According to EAM (force field), PdCoFe₂ (P4/mmm) has a conventional cell volume (Z = 1) of 50.00 Å³ and a volume per atom of 12.50 Å³.

At the rVV10 level, Au₂ClF₃ (P1̄) shows a conventional cell volume (Z = 2) of 220.4 Å³.

At the r²SCAN level, ZnCdPt₂ (P4/mmm) shows a conventional cell volume of 62.64 Å³ and a number of formula units Z of 1.

At the HISS level, ZrHf₂N (Cmmm) shows a conventional cell volume (8 atoms) of 141.3 Å³ and a volume per atom of 17.66 Å³.

At the Stillinger-Weber (force field) level, ZnHg3S4 (R3m) shows a conventional cell volume (hexagonal axes, 24 atoms) of 568.0 Å³.

At the r2SCAN+D3(BJ) level, MgCu2GeSe4 (I-42m) shows a conventional cell volume (Z = 2) of 355.5 Å³.

According to HSEsol, LuY₃O (Pm3̄m) has a conventional cell volume of 116.0 Å³, a number of formula units Z of 1 and a volume per atom of 23.20 Å³.

According to r²SCAN, Zr2MoPd (P4/mmm) has a conventional cell volume of 74.12 Å³ and a number of atoms in the cell of 4.